First-principles data

Formula	Symmetry	Theory	Result
I4/mmm WSi$_{2}$ (110)/Fd$\bar{3}$m Si (111)	-	r2SCAN+rVV10	shortest nearest-neighbor distance across the interface 2.45 Å
Al$_{2}$Au$_{7}$Cu$_{2}$	Immm, #71	r²SCAN	average Bader charge of Cu 0.08 e; average Bader charge of Au -0.55 e; average Bader charge of Al 1.84 e